Within r2SCAN, MoRh₂Ir (Cmcm, no. 63) is found to have a ⟨q_Bader⟩(Mo) of 1.10 e, a ⟨q_Bader⟩(Rh) of -0.26 e and a ⟨q_Bader⟩(Ir) of -0.57 e.

Within r2SCAN+rVV10, BaLaNiTe₃ (Cmcm, no. 63) is found to have a ⟨q_Bader⟩(Ba) of 1.41 e, a ⟨q_Bader⟩(La) of 1.70 e, a ⟨q_Bader⟩(Ni) of 0.16 e and a ⟨q_Bader⟩(Te) of -1.09 e.

Within r2SCAN, CuFeSe₄ (P2/m, no. 10) is found to have a ⟨q_Bader⟩(Cu) of 0.54 e, a ⟨q_Bader⟩(Fe) of 0.93 e and a ⟨q_Bader⟩(Se) of -0.37 e.

Within r2SCAN+rVV10, SrMn2Sb2 (P-3m1) is found to have a ⟨q_Bader⟩(Sr) of 1.42 e, a ⟨q_Bader⟩(Mn) of 0.73 e and a ⟨q_Bader⟩(Sb) of -1.44 e.